RhNiTi2Sb2 [R3m] was studied in r²SCAN, where its energy above hull equals 51 meV/atom, its cohesive energy equals 4.82 eV/atom, its states at Fermi level equals 0.61 per eV per atom, its unenhanced Sommerfeld coefficient equals 8.58 mJ/(mol K²), its density equals 7.63 g/cm³ and its formation energy with spin-orbit coupling equals -0.720 eV/atom.

Within r²SCAN, Ca3Ni2Zn2P4 [P-3m1] is found to have an energy above hull of 38 meV/atom, a cohesive energy of 3.84 eV/atom, a states at Fermi level of 0.35 per eV per atom, an unenhanced Sommerfeld coefficient of 9.0 mJ/(mol K²) and a density of 4.08 g/cm³.

Within r²SCAN, Co6HfSi6 [P6/mmm] is found to have an energy above hull of 111 meV/atom, a cohesive energy of 5.27 eV/atom, a states at Fermi level of 0.50 per eV per atom, an unenhanced Sommerfeld coefficient of 15.3 mJ/(mol K²), a density of 7.65 g/cm³ and a formation energy with spin-orbit coupling of -0.449 eV/atom.

OsCu2CsCl8 [C2/m] was studied in r2SCAN+rVV10, where its energy above hull equals 104 meV/atom, its cohesive energy equals 3.30 eV/atom, its states at Fermi level equals 0.37 per eV per atom, its unenhanced Sommerfeld coefficient equals 10.4 mJ/(mol K²), its density equals 3.92 g/cm³ and its formation energy with spin-orbit coupling equals -0.956 eV/atom.